| Crystal | Symmetry | System | Method | Magnetic moment [μB/atom] |
|---|---|---|---|---|
| MnAuZn2 | Fm-3m | - | DFT-r2SCAN | 1.02 |
| MgMnSe2 | P-4m2, no. 115 | +2% biaxial strain in the (001) plane | LDA (VWN) | 1.25 |